A thin film exposing the (100) face of AlNiRhY2 (roughly 8 angstroms thick, using the ordered phase's crystallographic axes) was studied in PBEsol+DMFT, where its electronic specific heat coefficient equals 8.430 mJ/(mol K²).
Within DFT-r2SCAN, In3Sc7 (space group No. 71) is found to have a distance to the convex hull of 15 meV atom⁻¹, a cohesive energy of 3.96 eV/atom, a density of states at the Fermi energy of 0.57 per eV per atom, a band-structure Sommerfeld coefficient γ_band of 13.5 mJ/(mol K²) and a mass density of 4.72 g/cm³.